When Rh₂NiSb (Pmmn) is calculated with r²SCAN, the states at Fermi level with spin-orbit coupling is 0.71 per eV per atom.

We ran r2SCAN+U on orthorhombic CaVO3 (Pnma) and found that its specific heat at 300 K is 0.711 J/(g K).

When SrRhSi₂ (P2₁/m) is calculated with r²SCAN, the electrons per atom (filled shells, Rh 4d) is 8.5, the band centre from the Fermi level (filled shells, Rh 4d) is -3.34 eV, the electrons per atom (filled shells, Si 3p) is 3.0 and the band centre from the Fermi level (filled shells, Si 3p) is -3.35 eV.

We ran rMS-RPBEl on Rb₂PdAsP (P2₁/m) and found that its volume is 32 Å³/atom.

We ran r²SCAN on Zn₃V₂TeO₁₀ (P2₁/c) and found that its mean longitudinal polar phonon is 51 meV.

When MoS₂ (R3̄m) is calculated with MS0, the calculated band gap is 0.0 eV.

When LaCeAl₂O₆ (P4/mmm) is calculated with r2SCAN+U, the site moments (Ce) is 0.97 μB.

When KCdRuCl₆ (P312) is calculated with HSE, the calculated band gap is 2.1 eV.